First-principles data

According to r²SCAN+rVV10, a β-TeO3(0001)/hexagonal MoTe2(0001) stack has a separation work of 1.24 J/m^2, a smallest cross-interface atomic separation of 1.90 Å and an interface dipole barrier of 3.31 eV.
According to r²SCAN+rVV10, P21/c La2Si2O7(001) on I41/amd GdVO4(110) has a separation work of 1.22 J/m^2, a smallest cross-interface atomic separation of 2.02 Å and an interface dipole barrier of 0.369 eV.
According to r²SCAN+rVV10, an orthorhombic W2C(010)/hexagonal Mg(0001) stack, coincidence cell 2 has a separation work of 2.98 J/m^2 and a smallest cross-interface atomic separation of 2.16 Å.
According to r²SCAN+rVV10, a rock-salt TmN(100)/trirutile MgTa2O6(100) stack has a separation work of 0.655 J/m^2, a smallest cross-interface atomic separation of 2.41 Å and an interface dipole barrier of -1.08 eV.
At the r²SCAN+rVV10 level, a rutile IrO2(101)/hexagonal Ru(10-10) stack, coincidence cell 2 shows a separation work of 4.15 J/m^2, a smallest cross-interface atomic separation of 2.10 Å and a V_CPD of 0.630 eV.
At the r²SCAN+rVV10 level, Cmcm YSi(001) on C2/c Pd5B2(100) shows a separation work of 3.20 J/m^2, a smallest cross-interface atomic separation of 2.30 Å and a V_CPD of -1.25 eV.
According to r²SCAN+rVV10, a cubic NbRuSb(100)/tetragonal Ca4As2O(001) stack has a separation work of 1.76 J/m^2, a smallest cross-interface atomic separation of 2.85 Å and an interface dipole barrier of 1.79 eV.
According to r²SCAN+rVV10, a trigonal ZrS2(0001)/rhombohedral BaSnF6(11-20) stack has a separation work of 0.218 J/m^2, a smallest cross-interface atomic separation of 2.90 Å and an interface dipole barrier of -0.187 eV.
According to r²SCAN+rVV10, a zinc-blende BeTe(110)/rhombohedral Th3N4(0001) stack has a separation work of 0.962 J/m^2, a smallest cross-interface atomic separation of 1.58 Å and an interface dipole barrier of 1.25 eV.
According to r²SCAN+rVV10, a tetragonal CdSnP2(110)/rhombohedral RbNdSe2(10-11) stack has a separation work of 0.43 J/m^2, a smallest cross-interface atomic separation of 2.62 Å and an interface dipole barrier of 1.83 eV.
According to r²SCAN+rVV10, P21/m MoTe2(001) on Fm-3m CsH(110) (remark: this method failed a lab check: work of separation) has a separation work of 0.30 J/m^2.
According to r²SCAN+rVV10, Fm-3m KF(100) on C2/m Ga2O3(100) has a separation work of 0.522 J/m^2, a smallest cross-interface atomic separation of 1.98 Å and an interface dipole barrier of -2.29 eV.